Simulation summary

- non-crystalline As–Sb–Te–Se (42 at.% As, 17 at.% Sb, 12 at.% Te and 29 at.% Se): r²SCAN with HSE06's shift (remark: a learned potential made the glass) refractive index at 1550 nm 3.616